Y2IrO6 (P212121, orthorhombic) / r²SCAN / net magnetic moment μ 0.00 μB per atom
Zr3Si (P42/n, tetragonal), (100) facet, top layer Zr, then Si and Zr / r²SCAN / surface relaxation Δz of the outer Zr atoms (relative to the slab center, outward positive) -0.13 Å